First-principles data

At the HSE level, a neutral nitrogen monovacancy (site 1 of 3) in ordered Sc0.375In0.25Al0.375N (space group P2/m) (32-atom simulation cell, with respect to the elemental phases) (remark: doubtful: it includes the strain energy of another functional's geometry) shows a formation energy of 4.73 eV. According to r²SCAN, a neutral barium monovacancy in BaLaGaO4 (space group P2_12_12_1) (Ba-rich limit) has a formation energy of 9.08 eV. According to r²SCAN, a neutral nitrogen monovacancy in HfMoN (space group P4/nmm) (N-rich limit) has a formation energy of 3.61 eV. At the r²SCAN level, a neutral cobalt monovacancy in Hf2CoCu3Al2 (space group P3m1) (32-atom simulation cell, with respect to the elemental phases) shows a formation energy of 1.60 eV. At the r²SCAN level, a neutral copper monovacancy in kesterite copper zinc silicon sulfide (Cu-rich limit) shows a formation energy of 0.64 eV. At the GGA-PBEsol level, a neutral nickel monovacancy in CaNi4Sb2 (space group P4_2/mnm) (28-atom simulation cell, with respect to the elemental phases) shows a formation energy of 0.84 eV. According to optB88-vdW, a neutral Hf-on-Mo antisite in HfMoSb (space group I4/mmm) (30-atom cell, from the pure elements) (remark: doubtful: it includes the strain energy of another functional's geometry) has a formation energy of 0.22 eV. According to PET-OMAD-S (machine-learned potential), a neutral Ru vacancy in RuAsO4 (space group I41md) (24-atom cell, from the pure elements) has a formation energy of 3.54 eV.